Computed values

crystal & space group & method & result & expt. \\
\hline
Ra$_{2}$MnPuO$_{6}$ & Fm-3m, #225 & r²SCAN+U & E$_{hull}$ 51 meV/atom; crystallographic density D$_{x}$ 9.56 g/cm³ & - \\
Cs$_{3}$MoCl$_{6}$ & P-31c, #163 & r²SCAN+U+rVV10 & E$_{hull}$ 56 meV/atom; crystallographic density D$_{x}$ 2.97 g/cm³ & - \\
Na$_{2}$Sc$_{2}$RuO$_{6}$ & C2/m, #12 & DFT-r2SCAN & E$_{hull}$ 51 meV/atom; cohesive energy per atom 5.59 eV/atom; crystallographic density D$_{x}$ 4.05 g/cm³ & - \\
Ag$_{9}$Si$_{2}$O$_{8}$(NO$_{3}$) & P1, #1 & DFT-r2SCAN & E$_{hull}$ 8 meV/atom; cohesive energy per atom 4.03 eV/atom; crystallographic density D$_{x}$ 6.34 g/cm³ & - \\
C10H6OS2 & P212121 & r²SCAN+rVV10 & E$_{hull}$ 268 meV/atom; cohesive energy per atom 5.24 eV/atom; crystallographic density D$_{x}$ 1.56 g/cm³ & - \\
NaBrO3 & P213 & DFT-r2SCAN & E$_{hull}$ 127 meV/atom; cohesive energy per atom 2.80 eV/atom; crystallographic density D$_{x}$ 3.38 g/cm³ & density = 3.339 g/cm³ \\
Sr3GeO5 & I4/mcm & DFT-r2SCAN & E$_{hull}$ 24 meV/atom; cohesive energy per atom 5.38 eV/atom; crystallographic density D$_{x}$ 5.19 g/cm³ & - \\
Tl$_{4}$Cd$_{3}$F$_{10}$ & I4/mmm, #139 & DFT-r2SCAN & E$_{hull}$ 15 meV/atom; cohesive energy per atom 3.40 eV/atom; crystallographic density D$_{x}$ 7.36 g/cm³; energy of formation including the spin-orbit interaction -2.152 eV/atom & - \\
Cs$_{2}$TiCu$_{2}$Po$_{4}$ & C222, #21 & r²SCAN+rVV10 & E$_{hull}$ 0.0 meV/atom; cohesive energy per atom 3.35 eV/atom; crystallographic density D$_{x}$ 6.92 g/cm³; energy of formation including the spin-orbit interaction -0.542 eV/atom & - \\
Ba$_{3}$(BO$_{3}$)$_{2}$ & C2/m, #12 & DFT-r2SCAN & E$_{hull}$ 32 meV/atom; cohesive energy per atom 6.23 eV/atom; crystallographic density D$_{x}$ 5.09 g/cm³ & - \\
InIBr$_{4}$ & C2/c, #15 & r²SCAN+rVV10 & E$_{hull}$ 56 meV/atom; cohesive energy per atom 2.31 eV/atom; crystallographic density D$_{x}$ 3.93 g/cm³; energy of formation including the spin-orbit interaction -0.639 eV/atom & - \\
Na$_{3}$FeO$_{4}$ & P2/c, #13 & r²SCAN+U & E$_{hull}$ 21 meV/atom; crystallographic density D$_{x}$ 3.57 g/cm³ & - \\